First-principles data

r²SCAN + SOC gives Y<sub>3</sub>Au<sub>3</sub>Bi<sub>4</sub> (#220) a spin splitting of the valence band of 10 meV and a magnitude of the conduction-band spin splitting of 0.00 meV. r²SCAN + SOC predicts that CaWN<sub>3</sub> (#12) has a spin splitting of the valence band of 0.00 meV, a linear spin-splitting coefficient for holes of 0.00 eV Å, a magnitude of the conduction-band spin splitting of 0.00 meV and a coefficient α of the linear-in-k spin splitting in the conduction band of 0.00 eV Å. r²SCAN + SOC gives MgHgS2 (Cm) a spin splitting of the valence band of 7 meV, a linear spin-splitting coefficient for holes of 0.32 eV Å, a magnitude of the conduction-band spin splitting of 0.00 meV and a coefficient α of the linear-in-k spin splitting in the conduction band of 0.12 eV Å. r²SCAN + SOC gives Al4GeS7 (Pmn21) a spin splitting of the valence band of 1 meV and a magnitude of the conduction-band spin splitting of 0.00 meV. r²SCAN + SOC predicts that C<sub>40</sub>H<sub>24</sub>S<sub>2</sub> (#2) has a spin splitting of the valence band of 0.00 meV, a linear spin-splitting coefficient for holes of 0.00 eV Å, a magnitude of the conduction-band spin splitting of 0.00 meV and a coefficient α of the linear-in-k spin splitting in the conduction band of 0.00 eV Å. r²SCAN + SOC predicts that C6H5N5 (P-1) has a spin splitting of the valence band of 0.00 meV, a linear spin-splitting coefficient for holes of 0.00 eV Å, a magnitude of the conduction-band spin splitting of 0.00 meV and a coefficient α of the linear-in-k spin splitting in the conduction band of 0.00 eV Å. r²SCAN + SOC gives ordered RbI<sub>0.5</sub>Br<sub>0.25</sub>Cl<sub>0.25</sub> (#10) a spin splitting of the valence band of 0.00 meV, a linear spin-splitting coefficient for holes of 0.00 eV Å, a magnitude of the conduction-band spin splitting of 0.00 meV and a coefficient α of the linear-in-k spin splitting in the conduction band of 0.00 eV Å. r²SCAN + SOC predicts that MgMn<sub>2</sub>O<sub>8</sub> (#164) has a spin splitting of the valence band of 0.00 meV, a linear spin-splitting coefficient for holes of 0.00 eV Å, a magnitude of the conduction-band spin splitting of 0.00 meV and a coefficient α of the linear-in-k spin splitting in the conduction band of 0.00 eV Å. r²SCAN + SOC predicts that CdCl<sub>2</sub>·2H<sub>2</sub>O (#12) has a spin splitting of the valence band of 0.00 meV, a linear spin-splitting coefficient for holes of 0.00 eV Å, a magnitude of the conduction-band spin splitting of 0.00 meV and a coefficient α of the linear-in-k spin splitting in the conduction band of 0.00 eV Å. r²SCAN + SOC gives C<sub>13</sub>H<sub>13</sub>NOS (#7) a spin splitting of the valence band of 0.00 meV and a magnitude of the conduction-band spin splitting of 0.00 meV. r²SCAN + SOC predicts that RbTlI<sub>2</sub> (#166) has a spin splitting of the valence band of 0.00 meV, a linear spin-splitting coefficient for holes of 0.00 eV Å, a magnitude of the conduction-band spin splitting of 0.00 meV and a coefficient α of the linear-in-k spin splitting in the conduction band of 0.00 eV Å. r²SCAN + SOC gives YBiTeO<sub>6</sub> (#163) a spin splitting of the valence band of 0.00 meV, a linear spin-splitting coefficient for holes of 0.00 eV Å, a magnitude of the conduction-band spin splitting of 0.00 meV and a coefficient α of the linear-in-k spin splitting in the conduction band of 0.00 eV Å.